Calculated properties

Calculations on CaLa5Al3 (P6_3/mcm, no. 193) with r2SCAN meta-GGA yield an electrons per atom (filled shells, La 5d) of 2.3, a band centre from the Fermi level (filled shells, La 5d) of -1.35 eV, an electrons per atom (filled shells, La 4f) of 0.1, a band centre from the Fermi level (filled shells, La 4f) of -0.84 eV, an electrons per atom (filled shells, Al 3p) of 2.3 and a band centre from the Fermi level (filled shells, Al 3p) of -1.22 eV.
Calculations on YAgSn (P6_3mc, no. 186) with DFT (PBEsol) yield a resistivity at 300 K of a square wire 8 nm wide of 69.7 μΩ cm.
With r2SCAN meta-GGA, we obtain for GdP5 (P2_1/m, no. 11) (temp. 300 K) a median free path (heat carriers) of 77 nm, a median speed (heat carriers) of 2.8 km/s and a median lifetime (heat carriers) of 23 ps.
Calculations on K2TlBr3 (Immm, no. 71) with r²SCAN+rVV10 yield a nearest neighbours (K–Br) of 3.26 Å and a nearest neighbours (Tl–Br) of 3.28 Å.
With r2SCAN meta-GGA, we obtain for Y3RuIn3Ge2 (P-62m, no. 189) a lattice constant a of 7.298 Å, a lattice constant c of 4.317 Å, a density of 7.152 g/cm³, a mean distance to the nearest neighbour of 2.857 Å and a shortest distance between two atoms of 2.784 Å.
Calculations on WGa4 (Im-3m, no. 229) with r2SCAN meta-GGA yield a permittivity at 633 nm (ε1) of 16 and a permittivity at 633 nm (ε2) of 11.
With r²SCAN + spin-orbit coupling, we obtain for Ni3Pt2Au (P4/mmm, no. 123) a spin magnetisation of 0.48 T.
With HSE06 hybrid DFT, we obtain for C8H12Cl2N2O2 (P-1, no. 2) a computed band gap of 5.11 eV.
Calculations on Ag4O2N2S (Pna21) with r2SCAN meta-GGA yield a formation energy of -0.03 eV per atom.
Calculations on CaCr2F12 (P-1, no. 2) with r²SCAN+U+rVV10 yield a shear modulus of 10.1 GPa, a Young's modulus of 25.7 GPa, a Poisson ratio of 0.28, a density of 3.17 g/cm³, a hydrostatic bulk modulus of 18.2 GPa and a universal anisotropy index of 2.4.
With HSE06 hybrid DFT, we obtain for K2ScH5 (P4/mmm, no. 123) (with the lattice vectors of K2AlH5) a computed band gap of 3.29 eV.
Calculations on RbAuO (I4/mmm, no. 139) with r2SCAN meta-GGA yield a mean Bader basin volume (Rb) of 26.5 Å³, a mean Bader basin volume (Au) of 29.9 Å³ and a mean Bader basin volume (O) of 14.2 Å³.
Calculations on TiW2Cu (P4mm, no. 99) with r2SCAN meta-GGA yield a density of 13.26 g/cm³, a mean distance to the nearest neighbour of 2.662 Å, a lattice constant a of 3.195 Å, a lattice constant c of 5.877 Å and a mean distance from the W site to its 14 nearest neighbours of 2.876 Å.
With r2SCAN meta-GGA, we obtain for Ta6CrAl (Pm-3, no. 200) a states at Fermi level with spin-orbit coupling of 0.74 per eV per atom and a cohesive energy with spin-orbit coupling of 6.59 eV/atom.
With r²SCAN+D3(BJ), we obtain for SnH3Cl (Cmc2_1, no. 36) (at 4 GPa) a lowest optical phonon at the zone centre (negative if imaginary) of 36.18 cm⁻¹.
With r²SCAN+rVV10, we obtain for SrEuH2I2 (P4mm) a field gradient Vzz (Sr) of 3.23 ×10²¹ V/m², a field gradient's asymmetry (Sr) of 0.00, a quadrupole coupling size (Sr) of 23.8 MHz, a highest NQR line (Sr) of 3.97 MHz, a field gradient Vzz (Eu) of 8.58 ×10²¹ V/m² and a field gradient's asymmetry (Eu) of 0.00.